Mn2Ag2AsS6 [C2] / PBEsol+DMFT (remark: doubtful: the cells may differ in a second way, such as a distortion that only some of them made, so their differences needn't come from the stated change) / largest long-lived d-shell local moment in the paramagnetic state 2.997 Bohr magnetons / highest instantaneous on-site magnetic moment of the d electrons 3.275 Bohr magnetons
SnAu$_{2}$CaGe [P4/nmm] / r2SCAN / reflectivity at 450 nm 50 % / reflectivity at 550 nm 44 % / reflectivity at 633 nm 43 % / reflectivity at 650 nm 46 %
TaIrO4 [C2/m], neutral Ir-on-Ta antisite, 48-atom cell / LDA (remark: doubtful: the moment doesn't fit the electron count, so bands are partly filled on this k-mesh) / total spin moment m$_{s}$ of the cell 0.654 Bohr magnetons / maximum atom-resolved spin moment 0.210 Bohr magnetons
ZrHf$_{7}$O$_{16}$ [P1], at 600 K / r2SCAN / percentage ratio of third-order to harmonic forces under classical thermal sampling 17 / percentage share of four-phonon interactions in the scattering of heat-conducting phonons 5 / coherence contribution to lattice thermal conductivity in percent 19
TiMnKS$_{3}$ [P-1] / r2SCAN / ⟨q$_{Bader}$⟩(K) 0.84 e / ⟨q$_{Bader}$⟩(Mn) 1.07 e / ⟨q$_{Bader}$⟩(Ti) 1.70 e / ⟨q$_{Bader}$⟩(S) -1.20 e
Sr$_{x}$Ca$_{1-x}$ZrO$_{3}$ (x = 0.5)/PbSnO$_{3}$ grown on PbHfO$_{3}$(001) / a dielectric-dependent hybrid + spin-orbit coupling / valence band offset E$_{v}$(Sr$_{0.5}$Ca$_{0.5}$ZrO$_{3}$) − E$_{v}$(PbSnO$_{3}$) -0.977 eV / theoretical E$_{g}$(Sr$_{0.5}$Ca$_{0.5}$ZrO$_{3}$) 5.963 eV / theoretical E$_{g}$(PbSnO$_{3}$) 3.027 eV
V$_{2}$MnBaO$_{8}$ [C2/m] / r²SCAN+U / magnetic moment 0.2 μB/atom
Bi2CdF12 [P-1] / r²SCAN+rVV10 / effective hole mass 6° away from the [101] direction 9.2 m_0 / hole effective mass at 23° from the a* axis 15 m_0 / effective hole mass at 20 degrees from the direction perpendicular to the a–c plane 28 m_0
TaIn$_{2}$BiO$_{8}$ [Cmmm], at 600 K / r2SCAN / lattice thermal conductivity along the a axis within a single 100 nm grain 4.3 W/(m·K) / intragrain lattice thermal conductivity along b for a grain size of 100 nm 3.1 W/(m·K) / phonon thermal conductivity in the c direction inside one 100 nm grain 5.6 W/(m·K)
Al$_{2}$AuPt [P4mm] / r2SCAN / daylight transmission at 10 nm thickness 25 % / hyperbolic spectral bandwidth Δ(ħω) 0.00 eV / ⟨ε$_{2}$^inter⟩ (800–2500 nm) 12
Sn$_{2}$PtY [P4/nmm] / r2SCAN / unscreened Drude plasma frequency ħω_p 4.74 eV / lowest unscreened intraband plasma energy over electric-field directions 1.03 eV / lowest plasmon energy ħω_pl 13.40 eV / solar energy absorption of an opaque layer 43 % / daylight transmission at 10 nm thickness 25 % / hyperbolic spectral bandwidth Δ(ħω) 0.57 eV
Sn$_{2}$V$_{6}$O [P-3m1] / MACE-MPA-0 (machine-learned potential) (remark: doubtful: it relaxed to a cell whose proportions differ from the given one's by over 8%) / Hill shear modulus 44.94 GPa / Young's modulus (Voigt–Reuss–Hill average) 119.0 GPa / c$_{11}$ 172.3 GPa / c$_{12}$ 95.01 GPa / c$_{13}$ 78.58 GPa / c$_{33}$ 165.7 GPa
ZnCo$_{5}$Mn$_{4}$ [P4/mmm] / r2SCAN / maximum spin moment within an atomic sphere 3.02 Bohr magnetons
PtZrSi$_{2}$ [Cmcm] / vdW-DF2 / average DOS within approximately ±0.4 eV of the Fermi level 0.253 states/eV per atom
InNaFr$_{2}$Br$_{6}$ [Fm-3m] / r²SCAN+rVV10 / density-of-states mass of conduction electrons 0.35 m_0 / CB effective density of states at 300 K 5.2e+18 cm^-3 / energy separation between the two lowest conduction bands 2.94 eV / m$_{h}$* 1.9 m_0 / density of states effective mass of holes 7.2 m_0 / effective valence band density of states (300 K) 4.8e+20 cm^-3
Hf$_{6}$ZnN$_{3}$ [P2$_{1}$/m], (20-1) slab / r2SCAN / work function Φ 4.2 eV